Gd3GaO (space group Pm-3m) by DFT (r2SCAN) => d ln M/d ln V 0.08, bulk modulus of elasticity 85.3 GPa
FO2Rb5 (space group Cmcm) by DFT (r2SCAN) => volume 31.9 A^3/atom
Cd2I6Mn (space group P-31m) by r²SCAN+U+rVV10 => density-of-states mass of conduction electrons 2.1 m₀, Nc at 300 K 7.8e+19 per cm³, energy separation to the next conduction band of the same spin 0.10 eV, hole effective mass 1.8 m₀, density of states effective mass of holes 4.9 m₀, VB effective density of states at 300 K 2.7e+20 per cm³
NbPdRu2 (space group P4/mmm) by DFT (r2SCAN) => volume-normalized absorption cross section of a small nanosphere in water (400–700 nm) 7.0 μm²/μm³, volume-normalized absorption cross section of a small nanosphere in water (700–1350 nm) 3.1 μm²/μm³